{"compound": "NbTaO5", "space_group": "#26", "method": "PBEsol+U", "volume of the conventional unit cell [Å³]": 242.2, "number of formula units Z": 2}
{"compound": "In5ZrY4", "space_group": "#123", "method": "r²SCAN", "unit cell volume (10 atoms) [Å³]": 253.0}
{"compound": "Y3MgO", "space_group": "#221", "method": "r²SCAN", "conventional cell volume (5 atoms) [Å³]": 113.0}
{"compound": "MoRuK2O6", "space_group": "#123", "method": "r²SCAN", "unit cell volume [Å³]": 118.5, "number of formula units Z": 1, "volume per atom [Å³]": 11.85}
{"compound": "VWC2", "space_group": "#187", "method": "PBEsol", "cell volume V [Å³]": 44.71, "number of atoms in the cell": 4, "volume per atom [Å³]": 11.18}
{"compound": "YSbS3", "space_group": "P21/m", "method": "r2SCAN+D4", "unit cell volume (10 atoms) [Å³]": 248.3, "volume per atom [Å³]": 24.83}
{"compound": "InNiO3", "space_group": "#146", "method": "HSE06", "unit cell volume (hexagonal axes) [Å³]": 317.1, "number of formula units Z": 6, "volume per atom [Å³]": 10.57}
{"compound": "Ga3B2NP4", "space_group": "#160", "method": "HSE06", "conventional cell volume (hexagonal axes) [Å³]": 445.7, "number of atoms in the cell": 30}
{"compound": "ZnCd4S4Te", "space_group": "I-4m2", "method": "Stillinger-Weber (force field)", "cell volume [Å³]": 505.8, "number of formula units Z": 2, "volume per atom [Å³]": 25.29}
{"compound": "Fe3MoGe4", "space_group": "#146", "method": "MACE-MPA-0 (machine-learned potential)", "unit cell volume (hexagonal axes) [Å³]": 325.5, "number of formula units Z": 3}
{"compound": "IrRuTaSc", "space_group": "#216", "method": "r²SCAN", "unit cell volume [Å³]": 257.9, "number of atoms in the cell": 16}
{"compound": "Ga4As3N", "space_group": "#221", "method": "PET-OMat-S (machine-learned potential)", "volume of the conventional unit cell (Z = 1) [Å³]": 140.0}
{"compound": "Be2ZnS3", "space_group": "#139", "method": "r2SCAN+rVV10", "conventional cell volume (24 atoms) [Å³]": 415.4}
{"compound": "VTiNb2O8", "space_group": "#8", "method": "PET-OMat-S (machine-learned potential)", "unit cell volume (Z = 2) [Å³]": 324.3}
{"compound": "TeCl4", "space_group": "C2/c", "method": "PBE", "remark": "it relaxed far from the starting structure", "volume of the conventional unit cell (Z = 16) [Å³]": 3174}
{"compound": "wurtz-stannite MnCu2SiS4", "method": "r²SCAN", "volume of the unit cell [Å³]": 294.4, "number of formula units Z": 2}
{"compound": "In3ZnPSe4", "space_group": "#1", "method": "PBEsol", "unit cell volume [Å³]": 237.3, "number of formula units Z": 1}
{"compound": "VAgCs2Se4", "space_group": "#70", "method": "r2SCAN+rVV10", "unit cell volume (Z = 8) [Å³]": 2119}
{"compound": "ordered Zr0.125Ti0.875S", "space_group": "#187", "method": "r²SCAN", "cell volume (16 atoms) [Å³]": 244.6}
{"compound": "Cd3Zn8BeTe12", "space_group": "P1", "method": "HSEsol", "unit cell volume [Å³]": 690.5, "number of formula units Z": 1}
{"compound": "Mn5As", "space_group": "#12", "method": "r²SCAN", "unit cell volume (12 atoms) [Å³]": 171.2, "volume per atom [Å³]": 14.27}
{"compound": "KBaScPoO6", "space_group": "F-43m", "method": "r²SCAN", "unit cell volume (40 atoms) [Å³]": 568.4}
{"compound": "MoW2N3", "space_group": "#156", "method": "PBE", "unit cell volume (12 atoms) [Å³]": 142.7, "volume per atom [Å³]": 11.89}
{"compound": "LiSrAs", "space_group": "#194", "method": "r2SCAN+rVV10", "unit cell volume [Å³]": 141.4, "number of atoms in the cell": 6, "volume per atom [Å³]": 23.57}
{"compound": "Ba4SbSe2", "space_group": "#65", "method": "r2SCAN+rVV10", "unit cell volume [Å³]": 607.2, "number of formula units Z": 2}
{"compound": "TlSm", "space_group": "#123", "method": "PBE", "unit cell volume [Å³]": 57.44, "number of formula units Z": 1}
{"compound": "Sn6CuSb2", "space_group": "#189", "method": "r²SCAN", "cell volume V (9 atoms) [Å³]": 236.4}
{"compound": "AlMn3V2", "space_group": "#65", "method": "PBEsol", "remark": "doubtful", "conventional cell volume (Z = 2) [Å³]": 140.2, "volume per atom [Å³]": 11.68}
{"compound": "orthorhombic FeLaO3", "space_group": "#62", "method": "r2SCAN+U", "cell volume V (Z = 4) [Å³]": 244.4}
{"compound": "Li2ThSnCl8", "space_group": "P-1", "method": "r2SCAN+rVV10", "unit-cell volume [Å³]": 328.8, "number of formula units Z": 1}
{"compound": "RuFeCeB6", "space_group": "#44", "method": "r²SCAN", "unit cell volume (18 atoms) [Å³]": 169.9, "volume per atom [Å³]": 9.440}
{"compound": "MgHf2Zr2N5", "space_group": "Cm", "method": "MACE-MPA-0 (machine-learned potential)", "unit cell volume (Z = 2) [Å³]": 232.6}